First-principles data

SnZn₂Ag₉ (P4/mmm) was studied in DFT (r2SCAN), where its Ag 4d projected DOS at the Fermi level (states/eV per Ag atom) equals 0.037, its Zn 3d projected DOS at the Fermi level (states/eV per Zn atom) equals 0.004, its Sn 5s projected DOS at the Fermi level (states/eV per Sn atom) equals 0.060 and its Sn 5p projected DOS at the Fermi level (states/eV per Sn atom) equals 0.61. Co₂LaGe (P6₃/mmc) was studied in DFT (r2SCAN), where its La 5d projected DOS at the Fermi level (states/eV per La atom) equals 0.82, its La 4f projected DOS at the Fermi level (states/eV per La atom) equals 0.093, its Co 3d projected DOS at the Fermi level (states/eV per Co atom) equals 1.06, its Ge 4s projected DOS at the Fermi level (states/eV per Ge atom) equals 0.013 and its Ge 4p projected DOS at the Fermi level (states/eV per Ge atom) equals 0.18. Rh₅Ru₃ (Pmm2) was studied in DFT (r2SCAN), where its Ru 4d projected DOS at the Fermi level (states/eV per Ru atom) equals 0.87 and its Rh 4d projected DOS at the Fermi level (states/eV per Rh atom) equals 1.19. Within DFT (r2SCAN), ZnAgCa₂N (P2₁/m) is found to have a Ca 3d projected DOS at the Fermi level (states/eV per Ca atom) of 0.27, an Ag 4d projected DOS at the Fermi level (states/eV per Ag atom) of 0.016, a Zn 3d projected DOS at the Fermi level (states/eV per Zn atom) of 0.006 and a N 2p projected DOS at the Fermi level (states/eV per N atom) of 0.15. Within DFT (r2SCAN), Sc₈La (I4/mmm) is found to have a La 5d projected DOS at the Fermi level (states/eV per La atom) of 1.17, a La 4f projected DOS at the Fermi level (states/eV per La atom) of 0.12 and a Sc 3d projected DOS at the Fermi level (states/eV per Sc atom) of 0.98. Within DFT (r2SCAN), Ti3CrAl2 (Cmmm) is found to have a Ti 3d projected DOS at the Fermi level (states/eV per Ti atom) of 0.46, a Cr 3d projected DOS at the Fermi level (states/eV per Cr atom) of 0.13 and an Al 3p projected DOS at the Fermi level (states/eV per Al atom) of 0.042. La₆GeP₂Se₃ (C2/m) was studied in r2SCAN+rVV10, where its La 5d projected DOS at the Fermi level (states/eV per La atom) equals 0.50, its La 4f projected DOS at the Fermi level (states/eV per La atom) equals 0.073, its Ge 4s projected DOS at the Fermi level (states/eV per Ge atom) equals 0.001, its Ge 4p projected DOS at the Fermi level (states/eV per Ge atom) equals 0.16, its P 3p projected DOS at the Fermi level (states/eV per P atom) equals 0.056 and its Se 4p projected DOS at the Fermi level (states/eV per Se atom) equals 0.056. Within DFT (r2SCAN), Al₃Ag (R-3m) is found to have an Ag 4d projected DOS at the Fermi level (states/eV per Ag atom) of 0.058 and an Al 3p projected DOS at the Fermi level (states/eV per Al atom) of 0.24. Within DFT (r2SCAN), Ti8C4O3N (R-3m) is found to have a Ti 3d projected DOS at the Fermi level (states/eV per Ti atom) of 0.65, a C 2p projected DOS at the Fermi level (states/eV per C atom) of 0.065, an O 2p projected DOS at the Fermi level (states/eV per O atom) of 0.092 and a N 2p projected DOS at the Fermi level (states/eV per N atom) of 0.11. Sr4Fe3RuO12 (P4/mmm) was studied in r2SCAN+U, where its Sr 4d projected DOS at the Fermi level (states/eV per Sr atom) equals 0.005, its Fe 3d projected DOS at the Fermi level (states/eV per Fe atom) equals 0.037, its Ru 4d projected DOS at the Fermi level (states/eV per Ru atom) equals 0.25 and its O 2p projected DOS at the Fermi level (states/eV per O atom) equals 0.053. Within DFT (r2SCAN), Pt₅Ta (Cmmm) is found to have a Ta 5d projected DOS at the Fermi level (states/eV per Ta atom) of 0.49 and a Pt 5d projected DOS at the Fermi level (states/eV per Pt atom) of 0.61. Within DFT (r2SCAN), Ba2Pd2Al (C2/c) is found to have a Ba 5d projected DOS at the Fermi level (states/eV per Ba atom) of 0.26, a Pd 4d projected DOS at the Fermi level (states/eV per Pd atom) of 0.11 and an Al 3p projected DOS at the Fermi level (states/eV per Al atom) of 0.38. InAu₃ (P6₃/mmc) was studied in DFT (r2SCAN), where its Au 5d projected DOS at the Fermi level (states/eV per Au atom) equals 0.10, its In 5s projected DOS at the Fermi level (states/eV per In atom) equals 0.15 and its In 5p projected DOS at the Fermi level (states/eV per In atom) equals 0.42. Al₃Mn₂Si (Fd-3m) was studied in DFT (r2SCAN), where its Mn 3d projected DOS at the Fermi level (states/eV per Mn atom) equals 0.56, its Al 3p projected DOS at the Fermi level (states/eV per Al atom) equals 0.11 and its Si 3p projected DOS at the Fermi level (states/eV per Si atom) equals 0.11. Bi₄Ti₄Hf (I4/m) was studied in DFT (r2SCAN), where its Hf 5d projected DOS at the Fermi level (states/eV per Hf atom) equals 0.58, its Ti 3d projected DOS at the Fermi level (states/eV per Ti atom) equals 0.86, its Bi 6s projected DOS at the Fermi level (states/eV per Bi atom) equals 0.007 and its Bi 6p projected DOS at the Fermi level (states/eV per Bi atom) equals 0.13. Within DFT (r2SCAN), CoFeHfB₂ (I-4m2) is found to have a Hf 5d projected DOS at the Fermi level (states/eV per Hf atom) of 0.42, a Fe 3d projected DOS at the Fermi level (states/eV per Fe atom) of 0.92, a Co 3d projected DOS at the Fermi level (states/eV per Co atom) of 0.76 and a B 2p projected DOS at the Fermi level (states/eV per B atom) of 0.17. Ir₂NiCr₂ (C2/m) was studied in DFT (r2SCAN), where its Cr 3d projected DOS at the Fermi level (states/eV per Cr atom) equals 0.76, its Ni 3d projected DOS at the Fermi level (states/eV per Ni atom) equals 0.65 and its Ir 5d projected DOS at the Fermi level (states/eV per Ir atom) equals 0.60. Within DFT (r2SCAN), Cr3Ge (Pm-3n) is found to have a Cr 3d projected DOS at the Fermi level (states/eV per Cr atom) of 0.71, a Ge 4s projected DOS at the Fermi level (states/eV per Ge atom) of 0.026 and a Ge 4p projected DOS at the Fermi level (states/eV per Ge atom) of 0.13. NbCo₂Se₃ (P2₁/m) was studied in r2SCAN+rVV10, where its Co 3d projected DOS at the Fermi level (states/eV per Co atom) equals 0.054, its Nb 4d projected DOS at the Fermi level (states/eV per Nb atom) equals 0.062 and its Se 4p projected DOS at the Fermi level (states/eV per Se atom) equals 0.028. Within DFT (r2SCAN), NiFe (Pnma) is found to have a Fe 3d projected DOS at the Fermi level (states/eV per Fe atom) of 0.73 and a Ni 3d projected DOS at the Fermi level (states/eV per Ni atom) of 0.53. Within DFT (r2SCAN), GaIn₄Ba (Cmcm) is found to have a Ba 5d projected DOS at the Fermi level (states/eV per Ba atom) of 0.41, an In 5s projected DOS at the Fermi level (states/eV per In atom) of 0.11, an In 5p projected DOS at the Fermi level (states/eV per In atom) of 0.33, a Ga 4s projected DOS at the Fermi level (states/eV per Ga atom) of 0.11 and a Ga 4p projected DOS at the Fermi level (states/eV per Ga atom) of 0.25. Within DFT (r2SCAN), NpAl4 (Imma) is found to have a Np 6d projected DOS at the Fermi level (states/eV per Np atom) of 0.28, a Np 5f projected DOS at the Fermi level (states/eV per Np atom) of 0.39 and an Al 3p projected DOS at the Fermi level (states/eV per Al atom) of 0.14. Sn₂MgBa (Pnma) was studied in DFT (r2SCAN), where its Ba 5d projected DOS at the Fermi level (states/eV per Ba atom) equals 0.18, its Sn 5s projected DOS at the Fermi level (states/eV per Sn atom) equals 0.042 and its Sn 5p projected DOS at the Fermi level (states/eV per Sn atom) equals 0.17. VNiSe₂ (P2₁/m) was studied in DFT (r2SCAN), where its Ni 3d projected DOS at the Fermi level (states/eV per Ni atom) equals 1.08, its V 3d projected DOS at the Fermi level (states/eV per V atom) equals 0.93 and its Se 4p projected DOS at the Fermi level (states/eV per Se atom) equals 0.16. Within DFT (r2SCAN), Sr4Ag5Zn2 (P2/m) is found to have a Sr 4d projected DOS at the Fermi level (states/eV per Sr atom) of 0.59, an Ag 4d projected DOS at the Fermi level (states/eV per Ag atom) of 0.026 and a Zn 3d projected DOS at the Fermi level (states/eV per Zn atom) of 0.006. AlPd₂La₂ (C2/c) was studied in DFT (r2SCAN), where its La 5d projected DOS at the Fermi level (states/eV per La atom) equals 0.82, its La 4f projected DOS at the Fermi level (states/eV per La atom) equals 0.098, its Pd 4d projected DOS at the Fermi level (states/eV per Pd atom) equals 0.17 and its Al 3p projected DOS at the Fermi level (states/eV per Al atom) equals 0.63. Zn₂Cu₄Sc₃ (C2/m) was studied in DFT (r2SCAN), where its Sc 3d projected DOS at the Fermi level (states/eV per Sc atom) equals 1.17, its Cu 3d projected DOS at the Fermi level (states/eV per Cu atom) equals 0.10 and its Zn 3d projected DOS at the Fermi level (states/eV per Zn atom) equals 0.014. ScY₃CSb₂ (Immm) was studied in DFT (r2SCAN), where its Y 4d projected DOS at the Fermi level (states/eV per Y atom) equals 0.89, its Sc 3d projected DOS at the Fermi level (states/eV per Sc atom) equals 0.83, its C 2p projected DOS at the Fermi level (states/eV per C atom) equals 0.084, its Sb 5s projected DOS at the Fermi level (states/eV per Sb atom) equals 0.006 and its Sb 5p projected DOS at the Fermi level (states/eV per Sb atom) equals 0.079. Within DFT (r2SCAN), Ca2IrCu3Ge4 (P-4m2) is found to have a Ca 3d projected DOS at the Fermi level (states/eV per Ca atom) of 0.31, an Ir 5d projected DOS at the Fermi level (states/eV per Ir atom) of 0.60, a Cu 3d projected DOS at the Fermi level (states/eV per Cu atom) of 0.11, a Ge 4s projected DOS at the Fermi level (states/eV per Ge atom) of 0.051 and a Ge 4p projected DOS at the Fermi level (states/eV per Ge atom) of 0.36. Within DFT (r2SCAN), WNb₅Ta₄ (P4/mmm) is found to have a Ta 5d projected DOS at the Fermi level (states/eV per Ta atom) of 1.08, a Nb 4d projected DOS at the Fermi level (states/eV per Nb atom) of 1.08 and a W 5d projected DOS at the Fermi level (states/eV per W atom) of 0.87. Within DFT (r2SCAN), RuNi₃Sc₂ (P6₃/mmc) is found to have a Sc 3d projected DOS at the Fermi level (states/eV per Sc atom) of 0.62, a Ni 3d projected DOS at the Fermi level (states/eV per Ni atom) of 1.06 and a Ru 4d projected DOS at the Fermi level (states/eV per Ru atom) of 1.24. Within DFT (r2SCAN), AlGa₄Pd (I4/mcm) is found to have a Pd 4d projected DOS at the Fermi level (states/eV per Pd atom) of 0.070, a Ga 4s projected DOS at the Fermi level (states/eV per Ga atom) of 0.052, a Ga 4p projected DOS at the Fermi level (states/eV per Ga atom) of 0.13 and an Al 3p projected DOS at the Fermi level (states/eV per Al atom) of 0.094.